Computed values

Crystal	Space group	Functional	Remark	Result
orthorhombic ScY₂C₄S	Immm, No. 71	r²SCAN	-	total spin moment per formula unit 0.00 μB
cubic NbFeCaBaO₆	F-43m, No. 216	AM05	not the ground state	magnetic moment 4.86 μB per formula unit
monoclinic NiCoF₅	C2/c, No. 15	PBE+U	another spin order may be lower	magnetic moment 2.00 μB/formula unit
monoclinic ScCu₃S₃	C2/m, No. 12	r²SCAN	-	net moment per formula unit 0.00 μB
cubic Ir₃Ho	Pm-3m, No. 221	GGA-PBEsol	4f moments left out	total spin moment per formula unit 0.00 μB
D022 HfAl3	I4/mmm	r2SCAN+rVV10	-	net magnetisation per formula unit 0.00 μB
rhombohedral AlBi₃O₆	R3, No. 146	r2SCAN+rVV10	-	net moment per formula unit 0.00 μB
CuC10N2H6I4Br2	P-1	r2SCAN+rVV10	-	total magnetic moment 1.0 μB per formula unit
monoclinic TiLa₃O₆	P2₁/c, No. 14	r2SCAN+U	the magnetic order is undecided	magnetic moment per formula unit 1.0 μB
tetragonal MnCrVTi	P4mm, No. 99	r²SCAN	-	magnetic moment 1.95 μB per formula unit
tetragonal Bi₄AuRh	P4/mmm, No. 123	r²SCAN	-	magnetic moment 0.00 μB/formula unit
rhombohedral GeB₆	R-3m, No. 166	r²SCAN	-	total spin moment 0.00 μB/formula unit
monoclinic TiHf₂O₆	C2/c, No. 15	r²SCAN	-	magnetic moment 0.00 μB/formula unit
rhombohedral NbCrYO₇	R-3, No. 148	r2SCAN+rVV10	-	total magnetic moment per formula unit 0.00 μB
orthorhombic Al₃SbTe₃	C222₁, No. 20	r2SCAN+rVV10	-	total spin moment 0.00 μB/formula unit
rhombohedral PuCe₆O₁₂	R-3, No. 148	r2SCAN+U	-	magnetic moment per formula unit 8.00 μB
kyawthuite (bismuth antimonate)	-	r²SCAN	-	net magnetisation per formula unit 0.00 μB
Sr4HfV3O12	Im-3m	r²SCAN	-	magnetic moment per formula unit 3.0 μB
cubic BiPdHo	F-43m, No. 216	GGA-PBEsol	other calculations of this phase find no net moment	total spin moment per formula unit 3.70 μB
CuAl2-type iron distannide	-	BEEF-vdW	-	net moment per formula unit 0.00 μB
monoclinic NiLa₆Ca₆Ge₁₁	P2₁/m, No. 11	r²SCAN	the magnetic order is undecided	M_tot 0.39 μB per formula unit
rhombohedral ReV₃Lu₄O₁₄	R-3m, No. 166	PBE0	-	net moment per formula unit 6.00 μB
Cs3NiF5	P4/mmm	r2SCAN+U	-	magnetic moment per formula unit 0.00 μB
orthorhombic Cd₃Hg₂Se₅	Imm2, No. 44	r2SCAN+rVV10	-	total spin moment per formula unit 0.00 μB